| compound | symmetry | case | method | result |
|---|---|---|---|---|
| trigonal ordered Cs$_{1.5}$Rb$_{0.5}$MnCl$_{4}$ | P-3m1 | - | r2SCAN+U+rVV10 | mean electron mass 0.53 m_e |
| triclinic Na$_{6}$MnF$_{12}$ (sodium manganese fluoride) | P-1 | - | r2SCAN+U | hole mass (at 2° from c) 27 m_e |
| monoclinic Mg$_{2}$Te$_{3}$ (magnesium telluride) | C2/c | at 300 K | r2SCAN+rVV10 | median free path (heat carriers) 16 nm; median speed (heat carriers) 1.8 km/s; median lifetime (heat carriers) 8.3 ps |
| CaSc2HfO6 | R3 | - | r²SCAN | volume 12.4 Å³/atom |